Calculations on ScBiAl2O6 (R3) with SevenNet-l3i5 (machine-learned potential) yield a unit cell volume (hexagonal axes, 30 atoms) of 320.5 Å³ and a volume per atom of 10.68 Å³. With PET-OMat-S (machine-learned potential), we obtain for Ti3Zn2Al (P2/m) a unit cell volume of 94.52 Å³ and a number of formula units Z of 1. With PBE, we obtain for LaNO2Zr (No. 51) a volume of the unit cell (10 atoms) of 146.1 Å³. Calculations on MgOs2ScY4 (No. 166) with PBE yield a volume of the conventional unit cell (hexagonal axes, 24 atoms) of 538.2 Å³. Calculations on rock-salt CaSe (Fm-3m) with PET-MAD-S 1.6 (machine-learned potential) yield a cell volume V of 210.0 Å³, a number of formula units Z of 4 and a volume per atom of 26.24 Å³. Calculations on Fe3Li4O8W (No. 166) with PBE+U yield a cell volume V (hexagonal axes, 48 atoms) of 481.9 Å³ and a volume per atom of 10.04 Å³. Calculations on ordered W0.5Mo0.5O3 (No. 160) with PBEsol yield a conventional cell volume (hexagonal axes) of 335.7 Å³, a number of atoms in the cell of 24 and a volume per atom of 13.99 Å³. Calculations on PbGe4SiN8 (R3m) with r2SCAN yield a volume of the conventional unit cell (hexagonal axes) of 440.9 Å³, a number of atoms in the cell of 42 and a volume per atom of 10.50 Å³. With HSE06, we obtain for F2S3SnSr2 (No. 62) a unit cell volume of 678.1 Å³ and a number of formula units Z of 4. With PET-MAD-S 1.6 (machine-learned potential), we obtain for LiGaF4 (Cmmm) a volume of the unit cell (12 atoms) of 124.4 Å³. Calculations on Y3ScIn4Ga4N12 (P3m1) with PBEsol yield a unit cell volume of 284.2 Å³ and a number of formula units Z of 1. With PBEsol, we obtain for La3Y3Nb2O14 (Pm) a cell volume V (22 atoms) of 301.1 Å³. Calculations on AgCuIn2Pt4 (No. 123) with PBE yield a cell volume V of 132.5 Å³ and a number of formula units Z of 1. With HISS, we obtain for Mg4ZnSe5 (R3m) a unit cell volume (hexagonal axes, 30 atoms) of 763.3 Å³ and a volume per atom of 25.44 Å³. With LDA, we obtain for Br2Na4O (No. 139) a cell volume of 280.3 Å³ and a number of atoms in the cell of 14. With r2SCAN, we obtain for Nb3V2Mo3 (Immm) a cell volume V (Z = 2) of 254.1 Å³.